{"formula": "(013)-oriented NbMnSi surface", "sg": "Pnma", "xc": "DFT-r2SCAN", "surface energy [J/m2]": 2.44}
{"formula": "SmTiGe", "sg": "P4/nmm", "xc": "DFT-r2SCAN", "interband ε2 (0.5 eV)": 14, "interband ε2 (0.75 eV)": 24, "interband ε2 (1 eV)": 23, "interband ε2 (1.25 eV)": 15, "interband ε2 (1.5 eV)": 13, "interband ε2 (2 eV)": 18}
{"formula": "Ca3Al2Si3O12", "sg": "Ia-3d", "observed": "formation enthalpy = -6636.3 kJ/mol, or -3.439 eV/atom (grossular, 298.15 K)", "xc": "DFT-PBE", "formation energy [eV/atom]": -3.01}
{"formula": "selenium tetrafluoride", "sg": "P2_1", "xc": "vdW-DF-cx", "remark": "doubtful: it relaxed to a cell whose proportions differ from the given one's by over 8%", "lowest optical phonon at the zone centre (negative if imaginary) [cm⁻¹]": 48.44}
{"formula": "Pd3CuZn", "sg": "Cmcm", "xc": "DFT-r2SCAN", "colour CIELAB (L*)": 81, "colour CIELAB (a*)": 1, "colour CIELAB (b*)": 4, "colour CIELAB (C*)": 4}
{"formula": "NbIrSi", "sg": "F-43m", "xc": "PBEsol+DMFT", "largest lasting moment of a d shell in the paramagnet [μB]": 0.041, "largest instantaneous moment of a d shell [μB]": 1.683}
{"formula": "RbLiWS4", "sg": "P21/m", "xc": "r2SCAN+rVV10", "calculated band gap [eV]": 1.81}
{"formula": "SrScPd2", "sg": "P4/mmm", "xc": "DFT-r2SCAN", "plasma frequency [eV]": 4.99, "rms Fermi velocity [×10⁵ m/s]": 5.92, "resistivity times mean free path [×10⁻¹⁶ Ω m²]": 12.7, "lowest plasma frequency [eV]": 4.91, "highest plasma frequency [eV]": 5.02, "resistivity times mean free path along best axis [×10⁻¹⁶ Ω m²]": 12.4}
{"formula": "IrSbSe4", "sg": "C2/m", "xc": "r2SCAN and r2SCAN+rVV10", "static dielectric constant": 17.7}
{"formula": "holmium aluminum borate", "sg": "R32", "case": "holmium vacancy (V(Ho)), under the most favorable growth conditions for the defect", "xc": "r2SCAN with HSE06 band edges", "formation energy with Fermi level at valence band top (charge +1) [eV]": 4.40, "formation energy with Fermi level at valence band top (charge -2) [eV]": 8.63, "formation energy with Fermi level at valence band top (charge -3) [eV]": 11.41}
{"formula": "LiMo6Cl13", "sg": "P-1", "xc": "r2SCAN+U", "distance to the next valence band [eV]": 0.00}
{"formula": "Y3GeTe2", "sg": "C2/c", "xc": "r2SCAN+rVV10", "electrons per atom (filled shells, Y 4d)": 2.1, "electrons per atom (filled shells, Ge 4s)": 1.4, "band centre from the Fermi level (filled shells, Ge 4s) [eV]": -8.48, "electrons per atom (filled shells, Ge 4p)": 3.3, "band centre from the Fermi level (filled shells, Ge 4p) [eV]": -2.01, "electrons per atom (filled shells, Te 5s)": 1.6}
{"formula": "Sr3CuAg", "sg": "C2/m", "xc": "DFT-r2SCAN", "states at the Fermi level per eV per atom of its element (Sr 4d)": 0.74, "states at the Fermi level per eV per atom of its element (Cu 3d)": 0.048, "states at the Fermi level per eV per atom of its element (Ag 4d)": 0.024}
{"formula": "InGeSbS", "sg": "P3m1", "case": "at the lattice parameters of InGeAsS", "xc": "r2SCAN+D3(BJ)", "mean distance to the nearest neighbour [Å]": 2.536, "mean distance from the Sb site to its 3 nearest neighbours [Å]": 2.571}
{"formula": "C18Cl12", "sg": "C2/c", "xc": "r2SCAN+D3(BJ)", "hole mass (harmonic mean over directions) [m_e]": 6.005}
{"formula": "La4PdZn", "sg": "P4/mcc", "xc": "DFT-r2SCAN", "electrons per atom (filled shells, La 5d)": 2.3, "band centre from the Fermi level (filled shells, La 5d) [eV]": -1.21, "electrons per atom (filled shells, La 4f)": 0.1, "band centre from the Fermi level (filled shells, La 4f) [eV]": -1.12, "electrons per atom (filled shells, Pd 4d)": 9.2, "band centre from the Fermi level (filled shells, Pd 4d) [eV]": -3.37}
{"formula": "Nb7Mo2", "sg": "Immm", "case": "(031) surface", "xc": "DFT-r2SCAN", "surface energy [J/m2]": 2.41}
{"formula": "InVF3", "sg": "Pm-3m", "case": "(100) surface, against: Si", "xc": "band alignment (HSE06, as a correction to r2SCAN+rVV10)", "remark": "from the mean of two faces 0.7 eV apart", "barrier for electrons from silicon by HSE06 at the most stable face [eV]": 2.51, "barrier for holes from silicon by HSE06 at the most stable face [eV]": -1.41, "limiting barrier from silicon by HSE06 [eV]": -1.41}
{"formula": "La4AgGeO", "sg": "Cmcm", "xc": "DFT-r2SCAN", "width of hyperbolic range [eV]": 0.00, "mean interband ε2 from 800 to 2500 nm": 31}
{"formula": "Ba2AgAl7", "sg": "P-4m2", "xc": "DFT-r2SCAN", "field gradient Vzz (Ba) [×10²¹ V/m²]": -2.91, "field gradient's asymmetry (Ba)": 0.80, "quadrupole coupling size (Ba) [MHz]": 16.6, "highest NQR line (Ba) [MHz]": 9.14, "field gradient Vzz (Ag) [×10²¹ V/m²]": -3.03, "field gradient's asymmetry (Ag)": 0.00}
{"formula": "Ra3In2O5F2", "sg": "I4/mmm", "xc": "DFT-r2SCAN", "calculated band gap [eV]": 2.10}
{"formula": "Mg7NiO8", "sg": "R-3m", "xc": "r2SCAN+U", "remark": "the magnetic order is undecided", "largest atomic moment [μB]": 1.69, "magnetisation [T]": 0.16, "lead of parallel spins over the best other order [meV per magnetic atom]": 0.0}
{"formula": "Fe4ZnSi3", "sg": "Im-3m", "xc": "DFT-PBEsol", "density [g/cm³]": 7.40, "energy above competing phases [meV/atom]": 71, "states at Fermi level [per eV per atom]": 0.67}
{"formula": "Sr2NiN2", "sg": "I4/mmm", "xc": "DFT-r2SCAN", "vibrational free energy (50 K) [meV/atom]": 48, "vibrational free energy (100 K) [meV/atom]": 45, "vibrational free energy (200 K) [meV/atom]": 31, "vibrational free energy (298 K) [meV/atom]": 7, "vibrational free energy (600 K) [meV/atom]": -106, "vibrational free energy (1000 K) [meV/atom]": -313}
{"formula": "SrBON", "sg": "R-3c", "case": "(01-12) surface", "xc": "DFT-r2SCAN", "surface energy [J/m2]": 0.91}
{"formula": "ZrAuGa", "sg": "P6_3mc", "xc": "DFT-r2SCAN", "bulk modulus [GPa]": 131}
{"formula": "Cd5S4Te", "sg": "P3m1", "xc": "Stillinger-Weber (force field)", "lowest optical phonon at the zone centre (negative if imaginary) [cm⁻¹]": 23.77}
{"formula": "Ru2NiAl3", "sg": "P4/mmm", "case": "-1.6% [001] uniaxial strain", "xc": "MACE-MPA-0 (machine-learned potential)", "volume [Å³/atom]": 13.0}
{"formula": "brookite TiO2", "sg": "Pbca", "case": "Ti 2p core level, reference: titanium, in space group 194", "xc": "DFT-r2SCAN", "binding energy from the valence band top [eV]": 455.34, "binding energy shift [eV]": 1.54, "initial state part of the shift [eV]": -0.13, "screening part of the shift [eV]": 1.67}
{"formula": "Ba4AuSn", "sg": "C2/c", "case": "Mössbauer signal from 119Sn nuclei", "xc": "DFT-r2SCAN", "isomer shift against CaSnO3 or SnO2 (Sn) [mm/s]": 1.98}
{"formula": "HgCdSSe", "sg": "P6_3mc", "xc": "DFT-HSE06", "volume [Å³/atom]": 27.4}
{"formula": "1T-platinum disulfide", "sg": "P-3m1", "xc": "DFT-PBE", "remark": "it relaxed far from the starting structure", "highest phonon at Γ with LO-TO splitting [cm⁻¹]": 324}